SbF2 [P-3, #147] by HSE06 with spin-orbit coupling -> HSE06+SOC band gap 0.44 eV, HSE06 topologically non-trivial gap 0.44 eV